DFT-HSE06 run on CsCe2Br6 (P-31m) finished: calculated Eg = 0.71 eV
DFT-r2SCAN run on PaPuS3 (Pnma) finished: unsigned on-site spin magnetic moment (Pa, w/ SOC) = 0.91 μ_B, unsigned on-site spin magnetic moment (Pu, w/ SOC) = 4.76 μ_B, net spin magnetisation including spin-orbit coupling = 6.59 μB per formula unit
r²SCAN with HSE06 band edges run on crystalline V3ZrN4 on amorphous ZrO2 with 7 O/nm² between them (remark: a learned potential made the glass; doubtful) finished: φBp = 2.815 eV
DFT-r2SCAN run on Sc₅Rh₄Sn (P4/mmm), neutral rhodium on the scandium site (Rh_Sc) (site 3 of 3), 40-site supercell finished: average displacement of first-nearest-neighbor atoms away from the defect site = -0.017 Å, max. displacement of host atoms = 0.156 Å
r²SCAN+rVV10 run on cubic BaSnO₃(100) covered by cubic ScSb(100), coincidence cell 2 finished: shortest nearest-neighbour distance across the interface = 1.91 Å, dipole-induced potential shift at the interface = 0.376 eV
DFT-r2SCAN run on PrGa₂Al₂ (I4/mmm) finished: imaginary dielectric function ε2 (interband only) at 0.5 eV = 44, imaginary dielectric function ε2 (interband only) at 0.75 eV = 32, imaginary dielectric function ε2 (interband only) at 1 eV = 32, imaginary dielectric function ε2 (interband only) at 1.25 eV = 40, imaginary dielectric function ε2 (interband only) at 1.5 eV = 32, imaginary dielectric function ε2 (interband only) at 2 eV = 26
r²SCAN with spin–orbit coupling run on CuAu-ordered CuInSe₂, n-type carriers (remark: The undoped crystal's own electrons and holes change the coefficient by 10 μV/K or more up to 10¹⁸ per cm³ at 300 K, up to 10¹⁹ at 600 K and up to 10¹⁹ at 900 K, and the second set's often at heavier doping and lower temperature too. Those values hang on the gap, and on giving electrons and holes the same relaxation time. r2SCAN usually makes a gap too narrow) finished: maximum power factor divided by relaxation time at room temperature = 0.62 ×10¹⁰ W/(m K² s), maximum power factor divided by relaxation time at 600 K = 2.9 ×10¹⁰ W/(m K² s), maximum power factor divided by relaxation time at 900 K = 7.8 ×10¹⁰ W/(m K² s)
DFT (LDA) run on Ti₈CO₄ (P-4m2), neutral missing titanium atom (v_Ti) (next to 4 O), 26-site supercell finished: mean density of states in a window of roughly ±0.4 eV centred on EF = 0.674 states/eV per atom
DFT-r2SCAN run on K2TlZn2F7 (I4/mmm) finished: potassium electric field gradient (Vzz) = -1.07 ×10²¹ V/m², asymmetry parameter of the electric field gradient at K = 0.00, K NQCC (absolute value) = 1.56 MHz, max. NQR freq. (K) = 0.779 MHz, thallium electric field gradient (Vzz) = 1.22 ×10²¹ V/m², asymmetry parameter of the electric field gradient at Tl = 0.00
r²SCAN+rVV10 run on (100)-oriented Fe₂PdAl₂B₂ surface (Cmmm), slab thickness = 7.2 Å finished: vacuum work function = 4.48 eV
r²SCAN+rVV10 run on GaBr (Cmcm) finished: calculated Eg (direct) = 1.65 eV, calculated E_gap with SO coupling = 1.34 eV
r²SCAN with spin–orbit coupling run on AgRhS₂ (P2₁/m) (remark: The undoped crystal's own electrons and holes change the coefficient by 10 μV/K or more up to 10¹⁸ per cm³ at 600 K and up to 10¹⁹ at 900 K, and the second set's often at heavier doping and lower temperature too. Those values, of which some even have their sign reversed, hang on the gap, and on giving electrons and holes the same relaxation time. r2SCAN usually makes a gap too narrow. HSE06 gives these bands a gap of 1.62 eV) finished: intrinsic thermopower at 600 K = -537 uV/K, intrinsic thermopower at 900 K = -387 uV/K